Formula & Space group & Method & Result \\
\hline
Cu2CdO3 & Pmmn & r²SCAN & electron density-of-states effective mass 7.2 mₑ; effective density of states in the conduction band at 300 K 4.8e+20 cm⁻³; energy offset of the next same-spin conduction band 0.00 eV; hole effective mass m$_p$* 1.3 mₑ; density-of-states mass m$_d$* for holes 8.8 mₑ; effective valence band density of states (300 K) 6.6e+20 cm⁻³ \\
monoclinic F$_4$Na$_2$OV & C2/c, no. 15 & r2SCAN+U & electron density-of-states effective mass 12 mₑ; effective density of states in the conduction band at 300 K 9.9e+20 cm⁻³; energy offset of the next same-spin conduction band 0.00 eV; energy of the opposite-spin conduction band minimum above the CBM 0.78 eV; density-of-states mass m$_d$* for holes 23 mₑ; effective valence band density of states (300 K) 2.7e+21 cm⁻³ \\
orthorhombic BiCaO$_5$Ta & Pbca, no. 61 & r²SCAN & electron density-of-states effective mass 0.75 mₑ; effective density of states in the conduction band at 300 K 1.6e+19 cm⁻³; CB1–CB2 separation 0.05 eV; hole effective mass m$_p$* 5.3 mₑ; density-of-states mass m$_d$* for holes 7.2 mₑ; effective valence band density of states (300 K) 4.9e+20 cm⁻³ \\
orthorhombic ordered Ba$_{0.5}$Ca$_{0.5}$PbCl$_4$ & Pmmm, no. 47 & r2SCAN+rVV10 & electron density-of-states effective mass 0.48 mₑ; effective density of states in the conduction band at 300 K 8.5e+18 cm⁻³; CB1–CB2 separation 1.33 eV; hole effective mass m$_p$* 1.6 mₑ; density-of-states mass m$_d$* for holes 2.0 mₑ; effective valence band density of states (300 K) 7.3e+19 cm⁻³ \\
trigonal Br$_4$Cl$_3$Ta$_3$Te & P3m1, no. 156 & r2SCAN+rVV10 & electron density-of-states effective mass 4.7 mₑ; effective density of states in the conduction band at 300 K 2.5e+20 cm⁻³; CB1–CB2 separation 0.93 eV; hole effective mass m$_p$* 9.0 mₑ; density-of-states mass m$_d$* for holes 10 mₑ; effective valence band density of states (300 K) 8.3e+20 cm⁻³ \\
C22H12S & P21 & r2SCAN+rVV10 & electron density-of-states effective mass 5.8 mₑ; effective density of states in the conduction band at 300 K 3.5e+20 cm⁻³; CB1–CB2 separation 0.00 eV; hole effective mass m$_p$* 25 mₑ; density-of-states mass m$_d$* for holes 17 mₑ; effective valence band density of states (300 K) 1.8e+21 cm⁻³ \\
trigonal Al$_2$H$_8$Mg & P$\bar{3}$m1, no. 164 & r2SCAN+rVV10 & electron density-of-states effective mass 1.5 mₑ; effective density of states in the conduction band at 300 K 4.8e+19 cm⁻³; CB1–CB2 separation 0.64 eV; hole effective mass m$_p$* 1.6 mₑ; density-of-states mass m$_d$* for holes 4.5 mₑ; effective valence band density of states (300 K) 2.4e+20 cm⁻³ \\
rhombohedral AgCl$_6$Pu & R$\bar{3}$, no. 148 & r2SCAN+rVV10 & electron density-of-states effective mass 7.3 mₑ; effective density of states in the conduction band at 300 K 5e+20 cm⁻³; energy offset of the next same-spin conduction band 0.03 eV; energy of the opposite-spin conduction band minimum above the CBM 0.74 eV; hole effective mass m$_p$* 3.3 mₑ; density-of-states mass m$_d$* for holes 4.0 mₑ \\